Formula	Space group	Case	Method	Remark	Result
In2TeS5	P1	electrons	r2SCAN+SOC	-	Seebeck coefficient (1e+18 cm⁻³ doping, 600 K) -668 uV/K; Seebeck coefficient (1e+19 cm⁻³ doping, 600 K) -470 uV/K; Seebeck coefficient (1e+20 cm⁻³ doping, 600 K) -274 uV/K; Seebeck coefficient (1e+21 cm⁻³ doping, 600 K) -95 uV/K
PdSnF6	P-31c, #163	-	r2SCAN shifted to the HSE06 gap	-	index of refraction at 589 nm for light polarized perpendicular to the c-axis 1.57; refractive index n in the crystallographic c direction at λ = 589 nm 1.61
AgNb3S6	P63/mcm, #193	-	r²SCAN	-	E_f -1.1 eV/atom
Na2NiFeF7	Imma	-	r2SCAN+U	-	bulk elastic modulus 66 GPa
ScAgCd2	Fm-3m, #225	-	rSCAN	-	electronic DOS in a window of about ±0.2 eV centered on the Fermi energy 0.429 states/eV per atom; mean magnitude of the group velocity on the Fermi surface 6.071 10⁵ m/s
Pd4Cu2Zn	P1	-	r²SCAN	-	orbital-resolved DOS at EF for Pd 4d (eV⁻¹ per Pd atom) 0.35; orbital-resolved DOS at EF for Cu 3d (eV⁻¹ per Cu atom) 0.13; orbital-resolved DOS at EF for Zn 3d (eV⁻¹ per Zn atom) 0.006
SrNiSeO6	P312, #149	4 GPa	revTPSS	-	volume per atom 12 Å³ per atom
RbFe2Te3	Cmcm, #63	iron 2p3/2 core state	HSE	-	core-electron binding energy (CEBE) measured from the VB top 706.11 eV
film of cubic HfRu(100) on hexagonal ZnO(10-10)	-	-	r2SCAN+rVV10	this method failed a lab check: work of separation	work of separation W_sep 3.05 J/m²
Sr2Os3B5	C2, #5	-	r²SCAN	-	reflectance (λ = 450 nm) 38 %; reflectance (λ = 550 nm) 38 %; reflectance (λ = 633 nm) 39 %; reflectance (λ = 650 nm) 39 %
bilayer LuAgP2Se6	-	-	r2SCAN+rVV10	-	out-of-plane interlayer stiffness 42.3 GPa/nm; ks 16.9 GPa/nm; vertical separation Δz from the lower layer's top atom to the upper layer's bottom atom 3.186 angstrom
Mg2SnSiP4	I-4, #82	n-type carriers	HSE06+SOC	-	highest power factor normalised by the relaxation time at 300 K with a Seebeck coefficient of magnitude no less than 100 microvolts per K 7.7 ×10¹⁰ W/(m K² s); highest power factor normalised by the relaxation time at 600 K with a Seebeck coefficient of magnitude no less than 100 microvolts per K 28 ×10¹⁰ W/(m K² s)
W2CuP3	C2/m	-	r²SCAN	-	unscreened plasma energy of the conduction electrons 2.75 eV; minimum principal-axis bare plasma energy ħω_p,min 2.53 eV; lowest plasmon energy 22.20 eV; opaque-surface solar absorptance α_sol 46 %; luminous transmittance of a 10 nm thick film 26 %; spectral width of the indefinite-permittivity range 0.00 eV
Cs5P5Se12	P-4, #81	-	LAK	-	E_f -0.7 eV/atom
PrVGe3	P63/mmc	-	r²SCAN	-	worst-axis ρ0λ 196 ×10⁻¹⁶ Ω m²
ZrTi5AlSb2	Amm2, #38	-	r²SCAN	-	ρ 5.812 g/cm3; average distance from each atom to its closest neighbor 2.704 angstrom; lattice parameter along the a axis 3.778 angstrom; cell length b 12.50 angstrom; cell parameter along the c axis 7.274 angstrom; mean bond length between the Sb site and its 9 nearest neighbours 2.876 angstrom